V₄Rh₄Ga₂BiSb [I-4] | r²SCAN | lowest optical phonon at the zone centre (negative if imaginary): 78.36 cm⁻¹
Zr₅TiSn₂ [I4/mmm], +1.5% shear strain between [001] and [110] | AM05 | density of states within about 0.2 eV of the Fermi level: 1.214 states/eV per atom | energy relative to the unstrained cell: 1.113 meV/atom | shear stress: 1.134 GPa
ScNiAs [F-43m], elements: Ni and Sc | r²SCAN (remark: another defect is cheaper) | energy of the cheapest swap of Ni and Sc: 7.80 eV
Na3Ce2ScSe6 [C2/m] | r²SCAN+rVV10 | energy above hull: 20 meV/atom | cohesive energy: 4.60 eV/atom | density: 4.65 g/cm³
Ca₅MgS₆ [C2/m] | r²SCAN | elastic constant (C44): 47.6 GPa | elastic constant (C55): 48.4 GPa | elastic constant (C66): 42.6 GPa | elastic constant (C15): -7.6 GPa | elastic constant (C25): 6.8 GPa | elastic constant (C35): -0.3 GPa
Ag3AuS2 [R32], (02-21) surface, ending in S over Ag, from the bulk band edges | r²SCAN | surface electron affinity: 4.36 eV
Hf₂CuIn [P4/mmm] | r²SCAN | field gradient Vzz (Hf): 9.76 ×10²¹ V/m² | field gradient's asymmetry (Hf): 0.00 | quadrupole coupling size (Hf): 795 MHz | highest NQR line (Hf): 170 MHz | field gradient Vzz (Cu): -0.01 ×10²¹ V/m² | field gradient Vzz (In): -10.4 ×10²¹ V/m²
YbPdAl₂ [Cmcm] | r²SCAN | states at the Fermi level per eV per atom of its element (Yb 5d): 0.45 | states at the Fermi level per eV per atom of its element (Yb 4f): 1.68 | states at the Fermi level per eV per atom of its element (Pd 4d): 0.13 | states at the Fermi level per eV per atom of its element (Al 3p): 0.41